DFT results

Co₂CuNi₄ (R3̄m) by r²SCAN → average energy of a set of vacancies 1.55 eV
AlSc₃ (P6₃/mmc) by PBEsol → average energy of a set of vacancies 1.67 eV
HfPd (Pnma) by r²SCAN → average energy of a set of vacancies 1.99 eV
Co₄Mo₃NbSi₄ (Cm) by r²SCAN → average energy of a set of vacancies 2.11 eV
L10 PdZn by r²SCAN → average energy of a set of vacancies 1.03 eV
AlFe₃Zr₂ (P6₃/mmc) by r²SCAN → average energy of a set of vacancies 2.82 eV
Ca₃Ni₈Y (R3m) by LDA → average energy of a set of vacancies 1.20 eV
GeIrU (Pnma) by r²SCAN → average energy of a set of vacancies 1.81 eV
GaGeSb (P-3m1) by r2SCAN+rVV10 → average energy of a set of vacancies 2.12 eV
Fe₆Ge₂U₃ (Im3̄m) by r²SCAN → average energy of a set of vacancies 1.65 eV
CoNi₂Ti (Amm2) by r²SCAN → average energy of a set of vacancies 1.92 eV
Al₂Fe₅Ga (I4/mmm) by r²SCAN → average energy of a set of vacancies 1.44 eV